{"compound": "Ti3Mn5Ge2O20", "space_group": "P2/m, #10", "system": "gap: HSE06, wavelength: 248, period: 100, width: 30, height: 150", "method": "r2SCAN+U with the gap of HSE06, with independent particles", "optical constant n of the film at a wavelength of 248 nm": 2.84, "imaginary part of the film's refractive index at 248 nm": 1.66}